* cubic HfNbMoAl (space group F4̄3m): DFT (r2SCAN) plasma frequency ωp 1.23 eV, vF,rms 3.46 ×10⁵ m/s, bulk resistivity × electron mean free path 126 ×10⁻¹⁶ Ω m²